DFT results

## hexagonal Na3MgF5 in P63/mcm, hexagonal
r2SCAN meta-GGA results
total magnetic moment: 0.00 μB per formula unit